Simulation summary

We ran LDA on the (100) facet of GeTiY (P4/nmm, No. 129) (slab thickness = 4.0 Å) and found that its electronic density of states near the Fermi level (within about 0.2 eV) is 1.786 states/eV per atom.
We ran PBE on B6Y (Pm-3m, No. 221) (at a pressure of 10 GPa) and found that its electronic density of states near the Fermi level (within about 0.2 eV) is 0.115 states/eV per atom.
When AgRu3 (P4/mmm, No. 123) is calculated with PBEsol, the electronic density of states near the Fermi level (within about 0.2 eV) is 1.267 states/eV per atom, the mean magnitude of the group velocity on the Fermi surface is 3.703 10⁵ m/s, the Hill shear modulus is 116.2 GPa, the Young's modulus (Voigt–Reuss–Hill average) is 301.6 GPa, the C11 is 455.5 GPa and the C12 is 127.6 GPa.
We ran r²SCAN on hexagonal CW (+2.25% biaxial strain parallel to (10-10)) and found that its electronic density of states near the Fermi level (within about 0.2 eV) is 0.117 states/eV per atom, its polarization-averaged intraband plasma energy is 2.958 eV, its direction-averaged ρλ is 33.65 10⁻¹⁶ Ω m², its energy difference ΔE with respect to the unstrained lattice is 29.18 meV/atom and its mean in-plane stress (negative in compression) is 19.17 GPa.
We ran WC on CHf2N2Zr (P3m1, No. 156) and found that its electronic density of states near the Fermi level (within about 0.2 eV) is 0.275 states/eV per atom.
We ran PBEsol+D3(BJ) on Ba2N (R-3m, No. 166) and found that its electronic density of states near the Fermi level (within about 0.2 eV) is 0.641 states/eV per atom and its mean magnitude of the group velocity on the Fermi surface is 2.776 10⁵ m/s.
We ran PBE on CdIrSi3 (I4mm, No. 107) and found that its electronic density of states near the Fermi level (within about 0.2 eV) is 0.384 states/eV per atom.
We ran TPSS on TaW3 (Pm-3m, No. 221) and found that its electronic density of states near the Fermi level (within about 0.2 eV) is 1.356 states/eV per atom and its mean magnitude of the group velocity on the Fermi surface is 3.690 10⁵ m/s.